Hf2PdSb3 in P-4m2; DFT-r2SCAN; volume of the conventional unit cell 132.6 Å³; number of atoms in the cell 6; volume per atom 22.10 Å³
Ge2Ni2Sr in Fmmm, orthorhombic; DFT-PBEsol; volume of the conventional unit cell 346.2 Å³; number of atoms in the cell 20
Mg2SiGe2 in R3m; DFT-r2SCAN; volume of the conventional unit cell (hexagonal axes) 742.6 Å³; number of atoms in the cell 30; volume per atom 24.75 Å³
diarsenic pentoxide in C2/c, monoclinic; DFT-r2SCAN; volume of the conventional unit cell (Z = 4) 315.5 Å³
C5NbSi3Ti in P3m1, trigonal; DFT-r2SCAN; volume of the conventional unit cell (Z = 1) 116.8 Å³
lutetium orthoaluminate in R-3c, rhombohedral; SevenNet-0 (machine-learned potential); volume of the conventional unit cell (hexagonal axes, Z = 6) 301.5 Å³
Ir2MnNiTa2Zn2 in P-4m2, tetragonal; DFT-r2SCAN; volume of the conventional unit cell 112.4 Å³; number of atoms in the cell 8
BrCs2I in P4/mmm, tetragonal; DFT-PBE; volume of the conventional unit cell 186.4 Å³; number of formula units Z 1; volume per atom 46.61 Å³
Br6KMgSb in P312, trigonal; DFT-PBEsol; volume of the conventional unit cell 308.3 Å³; number of formula units Z 1
Br4F2Zn3 in I4/mmm, tetragonal; PET-MAD-S 1.6 (machine-learned potential); volume of the conventional unit cell 435.9 Å³; number of atoms in the cell 18; volume per atom 24.22 Å³
ZrCu2Zn in Fm-3m; DFT-r2SCAN; volume of the conventional unit cell (Z = 4) 233.8 Å³
Pd2TlTm3Y2 in I-42m, tetragonal; DFT-r2SCAN; volume of the conventional unit cell (32 atoms) 805.8 Å³
Sr2AgAl in P4/mmm; MS2; volume of the conventional unit cell 120.6 Å³; number of atoms in the cell 4
AsBi9Sb2 in P1, triclinic; DFT (LDA); volume of the conventional unit cell 386.5 Å³; number of atoms in the cell 12
OPb2S in R-3m, rhombohedral; DFT-PBEsol; volume of the conventional unit cell (hexagonal axes, Z = 3) 252.8 Å³; volume per atom 21.07 Å³
manganese distannide in I4/mcm, tetragonal; PET-OMat-S (machine-learned potential); volume of the conventional unit cell 232.2 Å³; number of atoms in the cell 12
Ag3Mg4Rh in P4/mmm, tetragonal; DFT-PBEsol; volume of the conventional unit cell (Z = 1) 134.7 Å³
Ge2ReRu3Ti2 in Pn-3m, cubic; DFT-r2SCAN; volume of the conventional unit cell 223.5 Å³; number of formula units Z 2
AsBeNb4 in P4/mcc, tetragonal; DFT-r2SCAN; volume of the conventional unit cell (Z = 2) 191.3 Å³
magnesium sulphide in P63mc, hexagonal; DFT-PBEsol; volume of the conventional unit cell (12 atoms) 270.3 Å³; volume per atom 22.53 Å³
Li2MgS2Se2Si in C2, monoclinic; DFT-PBEsol; volume of the conventional unit cell (Z = 2) 341.2 Å³
BeLiN in P4/nmm, tetragonal; rev-vdW-DF2; volume of the conventional unit cell (6 atoms) 43.20 Å³
Ag7Cl11Ni2 in C2/m, monoclinic; r2SCAN+U; volume of the conventional unit cell 861.6 Å³; number of atoms in the cell 40; volume per atom 21.54 Å³
CdS3Zn2 in R3, rhombohedral; Stillinger-Weber (force field); volume of the conventional unit cell (hexagonal axes, 36 atoms) 771.8 Å³